| Formula | Space group | Theory | Remark | Result |
|---|---|---|---|---|
| AuAsTe | P212121 | r2SCAN+D4 | - | net magnetisation per formula unit 0.00 μB |
| ZnThN2 | R-3m | r2SCAN+rVV10 | - | total spin moment 0.00 μB per formula unit |
| Ba2In2Sb3 | C2/m | r2SCAN | - | net moment per formula unit 0.00 μB |
| Ba2SnBi2 | Imm2 | PBE | - | total spin moment 0.00 μB/formula unit |
| CrFe5Si2 | I4/mmm | PBEsol | doubtful; another spin order may be lower | net moment 2.78 μB/formula unit |
| CuAs2O6 | C2/m | r2SCAN | - | magnetic moment per formula unit 0.00 μB |
| ScPtGa | P-62m | r2SCAN | - | net moment per formula unit 0.00 μB |
| Mg2Pd5Te | Pbam | r2SCAN | - | total magnetic moment per formula unit 0.00 μB |